## hcp Zn
LAK results
stiffness matrix element C66: 70.7 GPa
lab value: C66 67 GPa (hcp, single crystal, from (c11-c12)/2)